Calculated properties

| Formula | Space group | System | Method | Remark | Result |
|---|---|---|---|---|---|
| Bi<sub>2</sub>Sr<sub>4</sub>O | I4mm, No. 107 | point defect Zr<sub>Sr</sub> | the study of a defect (r2SCAN+rVV10, against HSE06's band edges) | - | defect's formation energy in mid-gap, under the growth that favours it 0.54 eV; defect's formation energy in mid-gap on its cheapest site, under the growth that favours it 0.54 eV |
| KAgP2O6 | P21/c | - | r2SCAN | - | electron density of states mass 0.55 m_e; effective density of conduction states at 300 K 1e+19 per cm³; distance to the next conduction band 0.64 eV; hole mass 15 m_e; hole density of states mass 13 m_e; effective density of valence states at 300 K 1.2e+21 per cm³ |
| lanthanum fluoride selenide (LaSeF) | P-6m2, No. 187 | at a temperature of 600 K | r2SCAN | - | frequency below which heat is carried in 100 nm grains (50%) 82 cm-1; frequency below which heat is carried in 100 nm grains (90%) 131 cm-1 |
| α-AgGaO2 | R-3m | Ag on Ga's site | DD-RSH-CAM | - | emission width at 300 K (hole capture at charge -1) 0.51 eV |
| Ca2MnAl2Si3O13 | P21/m | - | r2SCAN+U | - | calculated band gap 0.30 eV |
| Al (111) (Fm-3m) grown on La<sub>4</sub>Ti<sub>3</sub>O<sub>12</sub> (0001) (R-3) | - | - | r2SCAN+rVV10 | this method failed a lab check: work of separation | work of separation 0.978 J/m² |
| zinc azide (Zn(N<sub>3</sub>)<sub>2</sub>) | P2<sub>1</sub>/c, No. 14 | - | r2SCAN+rVV10 | - | energy above hull 405 meV/atom; cohesive energy 4.00 eV/atom; density 2.66 g/cm³ |
| Rb2Hg2SnTe4 | C2/m | Sn on Hg's site | r2SCAN+rVV10 with HSE06 band edges | further charges may be stable | zero phonon line (electron capture at charge +2) 0.55 eV; relaxation energy (electron capture at charge +2) 0.22 eV; mean phonon energy (electron capture at charge +2) 12 meV; lower bound on the Huang Rhys factor (electron capture at charge +2) 19.1; classical barrier to nonradiative capture (electron capture at charge +2) 0.13 eV; emission peak if radiative (electron capture at charge +2) 0.33 eV |
| SnIn<sub>2</sub>Au<sub>2</sub> | Cmcm, No. 63 | - | r2SCAN | - | resistivity times mean free path along worst axis 23.5 ×10⁻¹⁶ Ω m² |
| potassium tetrafluoroargentate(III) (KAgF<sub>4</sub>) | I4/mcm, No. 140 | negative charge carriers (e⁻) | r2SCAN with spin–orbit coupling | The electrons are so heavy that they may hop rather than move in bands, which the calculation assumes | Seebeck coefficient at 900 K (doping 1e+18 per cm³) -833 μV/K; Seebeck coefficient at 900 K (doping 1e+19 per cm³) -634 μV/K; Seebeck coefficient at 900 K (doping 1e+20 per cm³) -436 μV/K; Seebeck coefficient at 900 K (doping 1e+21 per cm³) -235 μV/K |
| Pt<sub>4</sub>Co | I4/mmm, No. 139 | - | r2SCAN | - | bulk modulus 254 GPa |
| SnTiS<sub>3</sub> | Pnma, No. 62 | - | r2SCAN+rVV10 | - | band centre from the valence band top (filled shells, S 3p) -3.11 eV |
| InZr<sub>8</sub> | I4/mmm, No. 139 | - | r2SCAN | - | shear modulus 41.1 GPa; Young's modulus 108 GPa; Poisson ratio 0.31; density 6.78 g/cm³; hydrostatic bulk modulus 93.3 GPa; universal anisotropy index 0.87 |
| Hg<sub>3</sub>BiSeS<sub>3</sub>Br | P6<sub>3</sub>mc, No. 186 | - | an optimally tuned hybrid with spin-orbit coupling | - | calculated band gap 2.19 eV |
| Sn<sub>2</sub>Pt<sub>4</sub>Ca | P4<sub>2</sub>/mnm, No. 136 | - | r2SCAN | - | field gradient Vzz (Ca) -0.47 ×10²¹ V/m²; field gradient's asymmetry (Ca) 0.84; quadrupole coupling size (Ca) 0.460 MHz; highest NQR line (Ca) 0.091 MHz; field gradient Vzz (Sn) 14.9 ×10²¹ V/m²; field gradient's asymmetry (Sn) 0.11 |
| SrB<sub>2</sub>TeO<sub>6</sub> | R-3, No. 148 | - | r2SCAN | - | energy above hull 135 meV/atom; cohesive energy 5.61 eV/atom; density 4.33 g/cm³; formation energy with spin-orbit coupling -2.250 eV/atom |